First-principles data

DFT-r2SCAN run on GaPtZr [P-62c, No. 190] finished: hull distance = 0.0 meV per atom, crystal binding energy relative to isolated atoms = 5.82 eV per atom, D(EF) = 0.36 per eV per atom, band value of the electronic specific heat coefficient = 2.55 mJ/(mol K²), theoretical density = 11.23 g/cm3, formation energy per atom including spin-orbit coupling = -1.079 eV per atom
DFT-r2SCAN run on AuCuPd2 [R3m, No. 160] finished: hull distance = 56 meV per atom, crystal binding energy relative to isolated atoms = 3.94 eV per atom, D(EF) = 0.53 per eV per atom, band value of the electronic specific heat coefficient = 5.00 mJ/(mol K²), theoretical density = 13.22 g/cm3, formation energy per atom including spin-orbit coupling = -0.066 eV per atom
DFT-r2SCAN run on Sc2MgZn2 [P4/mbm] finished: hull distance = 16 meV per atom, crystal binding energy relative to isolated atoms = 2.85 eV per atom, D(EF) = 0.59 per eV per atom, band value of the electronic specific heat coefficient = 7.00 mJ/(mol K²), theoretical density = 4.15 g/cm3
DFT-r2SCAN run on Al3CaCu2 [Cmcm, No. 63] finished: hull distance = 22 meV per atom, crystal binding energy relative to isolated atoms = 3.78 eV per atom, D(EF) = 0.17 per eV per atom, band value of the electronic specific heat coefficient = 2.34 mJ/(mol K²), theoretical density = 3.93 g/cm3